{"formula": "K2LiTl3I6", "sg": "C2/m, #12", "xc": "r2SCAN+rVV10", "closest Li–I contact distance [Å]": 3.07, "closest K–I contact distance [Å]": 3.44, "closest Tl–I contact distance [Å]": 3.44}
{"formula": "LiGaSe2", "sg": "Pna21", "xc": "r2SCAN", "closest Ga–Se contact distance [Å]": 2.40, "closest Li–Se contact distance [Å]": 2.53}